Computed values

According to r2SCAN, BaSrNH (space group R3m) has a formation energy of -0.71 eV/atom.